First-principles data

Task: estimate the DFT (PBEsol) result for intermetallic W2TiRuIr4 (Pmm2, No. 25) (2/2 superlattice).
Answer: average nearest-neighbor distance around Ti (CN = 12) 2.746 Å